Calculated properties

Calculations on MnNi$_6$Cu$_5$ [P2/m] with r²SCAN yield a worst-axis ρ$_{0λ}$ of 9.83 ×10⁻¹⁶ Ω m² and a degree of spin polarization of the current of 51 %.